Computed values

NiAl$_2$ in P2$_1$/m by revPBE -> cell volume V 82.76 Å³, number of formula units Z 2
Fe2PtNi9 in Cmmm by DFT-r2SCAN -> unit cell volume (24 atoms) 269.1 Å³